| formula | symmetry | theory | result |
|---|---|---|---|
| CaN2W | P63/mmc | r²SCAN | unit cell volume 89.76 Å³; number of formula units Z 2 |
| Pb2CGe | Fmm2 | BEEF-vdW | unit-cell volume 469.3 Å³; number of atoms in the cell 16 |